Calculated properties

When monoclinic CuCaSbTe3 (space group P21/m) is calculated with r2SCAN+rVV10 shifted to the HSE06 gap, the theoretical absorption threshold measured from the band-gap energy is 0.42 eV, the photon energy hν at the 10 per micron onset of direct absorption is 1.79 eV, the 589 nm absorption coefficient due to k-conserving transitions is 18 per μm and the maximum theoretical PV efficiency for a 0.5-micrometer-thick absorber (direct absorption only) is 22.4 %.